When hafnon (HfSiO<sub>4</sub>) (+1% biaxial strain in the (001) plane) is calculated with HSE06+BSE (remark: doubtful: the k-points may have missed a band edge, or a crossing of bands), the binding energy of the lowest direct exciton is 1.075 eV.
When ZrCoGe<sub>2</sub> (zirconium cobalt germanide) (space group #55) is calculated with r²SCAN, the volume is 15.4 Å³/atom.
When the Sr-Mg-Pd-Zn compound SrMgPdZn (space group #160) is calculated with HSE, the energy of formation is -0.49 eV/atom.
When the Mg-Ni-Cu compound MgNiCu<sub>14</sub> (space group #38) is calculated with r²SCAN, the mean Bader charge (Mg) is 1.58 e, the mean Bader charge (Ni) is -0.38 e and the mean Bader charge (Cu) is -0.09 e.
We ran r²SCAN on the Sc-Pt-Cu compound Sc<sub>5</sub>PtCu<sub>2</sub> (space group #140) and found that its colour CIELAB (L*) is 77, its colour CIELAB (a*) is 0.00, its colour CIELAB (b*) is 11 and its colour CIELAB (C*) is 11.
We ran r²SCAN on ScCoC (scandium cobalt carbide) (space group #131) and found that its shear modulus is 74.2 GPa, its Young's modulus is 191 GPa, its Poisson ratio is 0.29, its density is 4.93 g/cm³, its hydrostatic bulk modulus is 147 GPa and its universal anisotropy index is 1.5.
When LiAgSe (lithium silver selenide) (space group #67) is calculated with DSH, the calculated band gap is 3.09 eV.
When Ca4ZnSe5 (space group R3m) is calculated with r²SCAN+rVV10, the density is 3.21 g/cm³, the energy above competing phases is 345 meV/atom and the cohesive energy is 4.10 eV/atom.